Simulation summary

With r2SCAN meta-GGA, we obtain for Sc4Co3Zn [P4/mmm] a conventional cell volume (Z = 1) of 131.4 Å³. With PET-MAD-S 1.6+D3(BJ) (machine-learned potential), we obtain for CsRbSnCl6 [F-43m] a cell volume V (36 atoms) of 1055 Å³. Calculations on BaMg2Sb2 [P-3m1] with DFT (PBEsol) yield a conventional cell volume (5 atoms) of 158.4 Å³. Calculations on AlGa3O6 [Cm] with GFN1-xTB (tight binding) yield a unit cell volume of 222.2 Å³ and a number of formula units Z of 2. With r2SCAN+rVV10, we obtain for C14H10BrNS [P-1] a conventional cell volume (Z = 2) of 579.4 Å³. With r2SCAN+U, we obtain for Mg7Fe3O10 [C2/m] a cell volume of 395.2 Å³, a number of formula units Z of 2 and a volume per atom of 9.880 Å³. Calculations on BaPbTi2O6 [I4mm] with DFT (PBE) yield a volume of the conventional unit cell of 284.6 Å³ and a number of atoms in the cell of 20. With r2SCAN+rVV10, we obtain for Mn8Ge [I4/mmm] a cell volume V of 193.4 Å³ and a number of atoms in the cell of 18. Calculations on RuNi3 [Pmmn] with PET-OMat-S (machine-learned potential) yield a conventional cell volume (8 atoms) of 92.94 Å³. Calculations on Pb2NbSnO6 [P4/mmm] with PET-MAD-S 1.6 (machine-learned potential) yield a unit cell volume of 134.6 Å³, a number of atoms in the cell of 10 and a volume per atom of 13.46 Å³. Calculations on wolframite-type magnesium molybdate with TM yield a unit cell volume (Z = 2) of 130.6 Å³. Calculations on Zn3TiO5 [Pca21] with r2SCAN meta-GGA yield a volume of the unit cell of 383.0 Å³ and a number of atoms in the cell of 36.